Simulation summary

hexagonal Fe3Ge, up-up-down-down spin configuration by mBEEF (remark: doubtful) -> energy referenced to the calculation started from parallel spins 91.69 meV per Fe atom